| compound | space group | system | theory | OH adsorption energy (HSE06) [eV] |
|---|---|---|---|---|
| Hf2Mo2SiO12 (100) surface | Pbcn | slab: large | the study of adsorption in HSE06 (starting from r2SCAN's structures) | 2.00 |